DFT results

With r2SCAN with HSE06 band edges, we obtain for the yttrium self-interstitial (Y_i) in YAgSe2 (P212121) (growth conditions most conducive to defect formation) (remark: further charges may be stable; From another starting structure this defect rearranged the whole cell, so a lower form exists, its energies are upper limits, and its levels may be wrong) a formation energy with the Fermi level at midgap of 3.12 eV.